Q: What does r2SCAN+rVV10 with HSE06 band edges give for a $\mathrm{Sr_{Rb}}$ center in Cs$_2$Rb$_3$Br$_5$ (C2/m, #12) (2a (0, 0, 0), allowed μ$_i$ giving the lowest defect ΔH$_f$)?
A: The formation energy with Fermi level at valence band top (charge +1) is -4.61 eV and the formation energy with Fermi level at valence band top (charge 0) is 0.38 eV.

Task: estimate the r2SCAN+rVV10 result for antimony trioxide (C2/m, #12).
Answer: bulk over shear modulus 2.03, longitudinal sound speed 2.91 km/s, transverse sound speed 1.59 km/s, mean sound speed 1.77 km/s, Debye temperature 204 K and minimum lattice thermal conductivity 0.51 W/(m K)

Task: estimate the r2SCAN result for Mg2ZnF6 (P-3m1) (at 300 K).
Answer: frequency below which heat is carried (50%) 66 cm-1 and frequency below which heat is carried (90%) 207 cm-1

Task: estimate the r2SCAN+U result for iron dioxide (I$\bar{4}$2d, #122).
Answer: computed band gap 0.22 eV

Task: estimate the r2SCAN+rVV10 result for Li$_2$TlBiBr$_6$ (R$\bar{3}$, #148).
Answer: electron density of states mass 1.7 m_e, effective density of conduction states at 300 K 5.6e+19 per cm³, distance to the next conduction band 0.08 eV, hole mass 0.70 m_e, hole density of states mass 0.66 m_e and effective density of valence states at 300 K 1.3e+19 per cm³

Task: estimate the r2SCAN+rVV10 shifted to the HSE06 gap result for C15H10ClFO3S (P-1).
Answer: onset of direct absorption at 1 per μm 4.32 eV, computed onset above band gap 0.11 eV, onset of direct absorption at 10 per μm 4.42 eV, direct absorption at 589 nm 0.00 per μm and efficiency of an ideal solar cell 0.5 μm thick by direct absorption 0.0 %

Q: What does r2SCAN+rVV10 shifted to the HSE06 gap give for RbAuH (Cmmm)?
A: The refractive index at 589 nm (along a) is 2.79, the refractive index at 589 nm (along b) is 2.20 and the refractive index at 589 nm (along c) is 2.36.

Q: What does r2SCAN give for Sr$_5$Zr$_3$F$_{22}$ (P2$_1$2$_1$2, #18)?
A: The powder d is 0.00 pm/V, the largest d with pump and harmonic polarised alike is 0.00 pm/V and the Miller ratio is 0.001 pm/V.

Task: estimate the r2SCAN with spin–orbit coupling result for free carriers (electrons) in AuAlTe$_2$ (Ibam, #72).
Answer: Seebeck coefficient at 600 K (doping 1e+18 per cm³) -405 μV/K, Seebeck coefficient at 600 K (doping 1e+19 per cm³) -215 μV/K and Seebeck coefficient at 600 K (doping 1e+20 per cm³) -74 μV/K

Q: What does r2SCAN give for Ba$_8$Ta$_9$O$_{27}$ (P4/mmm, #123)?
A: The density is 8.63 g/cm³, the energy above competing phases is 30 meV/atom, the cohesive energy is 6.92 eV/atom and the states at Fermi level is 0.22 per eV per atom.

Task: estimate the r2SCAN with HSE06's shift result for amorphous Ge$_{12}$As$_7$S$_{81}$ (remark: a learned potential made the glass; this method failed a lab check: Tauc gap, between like materials).
Answer: computed Tauc gap 2.532 eV

Task: estimate the r2SCAN result for Sc2Fe2In (C2/m).
Answer: density 5.95 g/cm³